Compound & Symmetry & Functional & Result \\
\hline
LiS$_{2}$Tl & No. 122 & r2SCAN+rVV10 & volume of the unit cell (16 atoms) 373.0 Å³ \\
Ba2CaTeO6 & Fm-3m & PBE & volume of the unit cell (Z = 4) 611.6 Å³ \\
MnTe$_{2}$Zn & No. 8 & PBE & volume of the unit cell (Z = 2) 240.0 Å³ \\
SeTe$_{2}$ & No. 160 & HSE06+D3 & volume of the unit cell (hexagonal axes) 276.1 Å³; number of formula units Z 3; volume per atom 30.68 Å³ \\
CMg$_{2}$ & No. 136 & r2SCAN & volume of the unit cell 89.82 Å³; number of formula units Z 2 \\
Co$_{2}$Ir$_{2}$NbTi & No. 38 & r2SCAN & volume of the unit cell 161.1 Å³; number of atoms in the cell 12; volume per atom 13.43 Å³ \\
La$_{2}$OPt$_{2}$Y$_{2}$ & No. 139 & SevenNet-l3i5 (machine-learned potential) & volume of the unit cell (Z = 2) 332.7 Å³ \\
Pt & Fm-3m & EAM (force field) & volume of the unit cell 60.24 Å³; number of atoms in the cell 4 \\
hexagonal La$_{2}$O$_{3}$ & No. 164 & PBE & volume of the unit cell (5 atoms) 83.35 Å³ \\
N$_{2}$NbSc & No. 194 & r2SCANh & volume of the unit cell (8 atoms) 85.76 Å³ \\
N$_{2}$ScZr$_{2}$ & No. 71 & r2SCAN & volume of the unit cell 145.2 Å³; number of formula units Z 2; volume per atom 14.52 Å³ \\
C$_{3}$Ge$_{4}$Si & No. 156 & r2SCAN & volume of the unit cell (Z = 1) 116.9 Å³ \\
BeCaP & No. 194 & r2SCAN & volume of the unit cell 101.9 Å³; number of formula units Z 2 \\
Be3BN3 & P63/mmc & r2SCAN & volume of the unit cell 107.1 Å³; number of atoms in the cell 14 \\
BY$_{4}$ & No. 166 & r2SCAN & volume of the unit cell (hexagonal axes, 15 atoms) 433.5 Å³ \\
Ba2EuCd3O6 & P6322 & PBE+U & volume of the unit cell 496.8 Å³; number of formula units Z 2 \\
CaYS2 & R-3m & r2SCAN & volume of the unit cell (hexagonal axes) 262.3 Å³; number of atoms in the cell 12 \\
AuPt$_{2}$ & No. 12 & HSE06 & volume of the unit cell (Z = 4) 192.1 Å³ \\
CdGe$_{2}$I$_{6}$ & No. 12 & vdW-DF-C09 & volume of the unit cell (18 atoms) 607.3 Å³ \\
GaAl2N3 & Pmmn & PBEsol & volume of the unit cell (12 atoms) 103.9 Å³ \\
AlTi & No. 12 & PBEsol & volume of the unit cell (44 atoms) 695.2 Å³ \\
Ca2PdSn2 & P4/mbm & r2SCAN & volume of the unit cell 254.9 Å³; number of formula units Z 2; volume per atom 25.49 Å³ \\
CuAu-ordered AsGa$_{2}$P & No. 115 & GFN1-xTB (tight binding) & volume of the unit cell 92.64 Å³; number of formula units Z 1 \\
Cd$_{2}$SSe & No. 123 & PBE & volume of the unit cell 89.26 Å³; number of formula units Z 1 \\